Simulation summary

[r2SCAN meta-GGA] LaNiBN (P4/nmm), B and Ni on each other's sites, charge: 0: ΔE for site exchange of a nearby atom pair = 1.89 eV
[r2SCAN meta-GGA] TaPt9In2 (P4/mmm), In and Ta on each other's sites, charge: 0: ΔE for site exchange of a nearby atom pair = 0.08 eV
[r2SCAN meta-GGA] rhombohedral In₆O₁₂W (R3̄), In/W site exchange, charge: 0: ΔE for site exchange of a nearby atom pair = 1.62 eV
[r2SCAN+rVV10] trigonal Sb₄SiTe₇ (P3̄m1), Sb/Si site exchange, charge: 0: ΔE for site exchange of a nearby atom pair = 0.08 eV
[r2SCAN meta-GGA] cubic Cr₂CuSe₄ (Fd3̄m), Cr/Cu site exchange, charge: 0: ΔE for site exchange of a nearby atom pair = 1.81 eV
[r2SCAN+rVV10] LaAuSb (P63/mmc), Au and Sb on each other's sites, charge: 0: ΔE for site exchange of a nearby atom pair = 2.06 eV
[r2SCAN+rVV10] stannite Cu₂SiTe₄Zn, Cu/Zn site exchange, charge: 0: ΔE for site exchange of a nearby atom pair = 0.16 eV
[r2SCAN meta-GGA] tetragonal C₂Ca (I4/mmm), C/Ca site exchange, charge: 0 (remark: ends as another defect, in which an exchanged atom lies far from the site that it was given): ΔE for site exchange of a nearby atom pair = 7.11 eV
[r2SCAN meta-GGA] Tb2Ru2O7 (Fd-3m), Ru and Tb on each other's sites, charge: 0: ΔE for site exchange of a nearby atom pair = 3.33 eV
[r2SCAN meta-GGA] cubic Al₁₈Mg₃Mo₂ (Fd3̄m), Al/Mg site exchange, charge: 0: ΔE for site exchange of a nearby atom pair = 0.74 eV